Calculated properties

## Ti (Im-3m)
PET-OMat-S (machine-learned potential) results
total energy relative to the hexagonal close-packed (A3) phase: 101.4 meV/atom